Computed values

MnFeIr<sub>4</sub>Ga<sub>2</sub> in P4/mmm, #123, 193Ir Mössbauer effect by r2SCAN => isomer shift against Ir metal (Ir) -0.87 mm/s
Mg<sub>2</sub>PN<sub>3</sub> in Cmc2<sub>1</sub>, #36, lithium at the magnesium position, growth conditions most conducive to defect formation by r²SCAN with HSE06 band edges (remark: further charges may be stable) => formation energy with Fermi level at valence band top (charge 0) 1.77 eV, formation energy with Fermi level at valence band top (charge -1) 2.44 eV
Sc<sub>2</sub>Zr<sub>8</sub>O<sub>19</sub> in P-4m2, #115, (001) surface by r²SCAN+rVV10 (remark: about 1.1 eV more on a face of like energy; a learned potential puts a cut that couldn't be used 0.24 J/m² lower; the crystal distorts in a learned potential) => surface semilocal electron affinity 3.48 eV, surface semilocal ionisation energy 6.47 eV
Nb3TeBr4Cl3 in P3m1 by r²SCAN+rVV10 => electrons per atom (filled shells, Nb 4d) 4.0, band centre from the valence band top (filled shells, Nb 4d) -2.51 eV, electrons per atom (filled shells, Te 5s) 1.8, band centre from the valence band top (filled shells, Te 5s) -10.64 eV, electrons per atom (filled shells, Te 5p) 4.0, band centre from the valence band top (filled shells, Te 5p) -2.13 eV
CaHfO<sub>3</sub> (calcium hafnium oxide) in R-3c, #167 by r2SCAN => field gradient Vzz (Ca) 4.80 ×10²¹ V/m², field gradient's asymmetry (Ca) 0.00, quadrupole coupling size (Ca) 4.73 MHz, highest NQR line (Ca) 1.01 MHz, field gradient Vzz (Hf) 7.03 ×10²¹ V/m², field gradient's asymmetry (Hf) 0.00
CsK<sub>2</sub>Ag<sub>3</sub>Bi<sub>2</sub> in R-3m, #166 by r²SCAN+rVV10 => hole mass (in the ab plane) 0.79 m_e, hole mass (along c) 0.37 m_e
Hf<sub>2</sub>MoO<sub>6</sub> in P-1, #2 by PBEsol+DMFT at 600 K => magnetic ions' share of the states at the poorer edge of the gap by DMFT, taken as 0 if there is no gap or a wide band sets it 76 %
Sc<sub>2</sub>AgS in Cmcm, #63 by r2SCAN => elastic constant (C11) 129 GPa, elastic constant (C12) 55.9 GPa, elastic constant (C13) 85.1 GPa, elastic constant (C22) 162 GPa, elastic constant (C23) 70.6 GPa, elastic constant (C33) 133 GPa
ThRu<sub>2</sub>Si<sub>2</sub> in I4/mmm, #139 by r2SCAN => density 9.44 g/cm³, cohesive energy 6.57 eV/atom, states at Fermi level 0.45 per eV per atom
LaLu4AgS8 in R3m by LC-ωPBE => computed band gap 7.80 eV
MgV<sub>2</sub>O<sub>6</sub> (magnesium metavanadate) in C2/m, #12 by PBEsol (remark: doubtful: this method may have relaxed the cell to another structure than the given one) => static dielectric constant 11.7
SrMg<sub>2</sub>Ge in P4/nmm, #129 by r2SCAN => density 3.42 g/cm³, energy above competing phases 11 meV/atom, cohesive energy 2.74 eV/atom, states at Fermi level 0.16 per eV per atom
Sr<sub>2</sub>RhPtN in P4/mmm, #123 by r2SCAN => field gradient Vzz (Sr) -7.34 ×10²¹ V/m², field gradient's asymmetry (Sr) 0.11, quadrupole coupling size (Sr) 54.1 MHz, highest NQR line (Sr) 9.01 MHz, field gradient Vzz (Rh) -16.3 ×10²¹ V/m², field gradient's asymmetry (Rh) 0.00
SrCaLa<sub>2</sub>Ni in P4/mmm, #123 by r2SCAN => bulk modulus 30 GPa
LaHfIr<sub>2</sub>Al in I-4m2, #119 by r2SCAN => permittivity at 633 nm (ε1) 3.6, permittivity at 633 nm (ε2) 13
Li<sub>2</sub>ScMgSnSb in R3m, #160 by HSE06 => computed band gap 1.32 eV
Sc4Bi3Se in Cmmm by r²SCAN+rVV10 => formation energy -1.07 eV/atom
HfMgTi<sub>2</sub>Sb<sub>2</sub> in I4mm, #107, at the lattice parameters of HfMgTi<sub>2</sub>Bi<sub>2</sub> by r2SCAN => mean distance to the nearest neighbour 2.949 Å, mean distance from the Sb site to its 9 nearest neighbours 3.005 Å
Ba3Al2F12 in Pnnm, F vacancy, site 4g at 0.04 0.86 0 by DD-RSH-CAM => transition level above valence band (+1/0) 9.76 eV, transition level below conduction band (+1/0) 3.24 eV, transition level above valence band (0/-1) 11.16 eV, transition level below conduction band (0/-1) 1.83 eV
Pm-3n Nb<sub>3</sub>Ge(100) grown on Fm-3m LiCl(100) by r²SCAN+rVV10 => shortest distance across 2.77 Å, interface dipole 1.24 eV
Mg<sub>4</sub>NiO<sub>5</sub> in I4/mmm, #139 by r²SCAN+U => bulk modulus 173 GPa
TiVZn in P2<sub>1</sub>/m, #11 by r2SCAN => mean Bader basin volume (Ti) 12.1 Å³, mean Bader basin volume (V) 15.3 Å³, mean Bader basin volume (Zn) 17.4 Å³
BiZrIrO<sub>6</sub> in P-31c, #163, 193Ir Mössbauer effect by r2SCAN => isomer shift against Ir metal (Ir) -0.35 mm/s
Cs<sub>2</sub>Pd<sub>2</sub>Ag in R-3m, #166 by r²SCAN+rVV10 => volume 40.2 Å³/atom
GdCrO<sub>4</sub> (gadolinium chromate(V)) in I4<sub>1</sub>22, #98 by r²SCAN+U => hole mass (in the ab plane) 12 m_e, hole mass (along c) 2.7 m_e
KBaHg<sub>6</sub> in P-6m2, #187 by r2SCAN => states at the Fermi level 0.51 per eV per atom
Ca<sub>5</sub>Sm<sub>2</sub>Rh in R-3m, #166 by r2SCAN (remark: 4f moments left out) => net magnetic moment 0.00 μB/atom
Mg<sub>2</sub>CdHgTe<sub>4</sub> in P3m1, #156, biaxially strained by -1% in the (0001) plane by HSE06 => lattice constant a 4.564 Å, lattice constant c 15.15 Å, density 5.299 g/cm³, mean distance to the nearest neighbour 2.805 Å, shortest distance from Te to its first shell of neighbours 2.792 Å, longest distance from Te to its first shell of neighbours 2.844 Å
O-form phosphoric anhydride, T = 600 K by r2SCAN => cubic forces at classical thermal displacements percent of harmonic 19
K2Zn(H2P2O7)2·2H2O in P-1, holes by r²SCAN with spin–orbit coupling (remark: The holes are so heavy that they may hop rather than move in bands, which the calculation assumes) => highest power factor over relaxation time (300 K) 4.2 ×10¹⁰ W/(m K² s), highest power factor over relaxation time (600 K) 3.8 ×10¹⁰ W/(m K² s), highest power factor over relaxation time (900 K) 3.7 ×10¹⁰ W/(m K² s)
ScMg<sub>2</sub>Ge in P4/mmm, #123 by r2SCAN => field gradient Vzz (Sc) 0.11 ×10²¹ V/m², field gradient's asymmetry (Sc) 0.00, quadrupole coupling size (Sc) 0.577 MHz, highest NQR line (Sc) 0.124 MHz, field gradient Vzz (Mg) -1.39 ×10²¹ V/m², field gradient's asymmetry (Mg) 0.51
Pd<sub>2</sub>Pt<sub>5</sub>B<sub>2</sub> in P-1, #2 by r2SCAN => width of hyperbolic range 0.00 eV, mean interband ε2 from 800 to 2500 nm 43